Simulation summary

PtSeTe (P3m1, No. 156), atomically thin sheet, 4 layers; PBE+D3(BJ); energy of cleavage: 0.9 J m⁻²